Computed values

crystal & space group & functional & mean Bader basin volume (Hg) [Å³] & mean Bader basin volume (C) [Å³] & mean Bader basin volume (N) [Å³] & mean Bader basin volume (H) [Å³] & mean Bader basin volume (Br) [Å³] \\
\hline
monoclinic C$_8$H$_6$Br$_2$HgN$_4$ & P2$_1$/c & r2SCAN+rVV10 & 21.9 & 9.5 & 15.5 & 6.0 & 35.4 \\